Calculated properties

Q: What does r2SCAN give for MgHfZr2N in P4/mmm?
A: The wavelength (dip in reflectance) is 560 nm and the reflectance (dip in reflectance) is 46 %.

Task: estimate the r2SCAN result for PdZn2Al in P63/mmc.
Answer: wavelength (dip in reflectance) 550 nm and reflectance (dip in reflectance) 46 %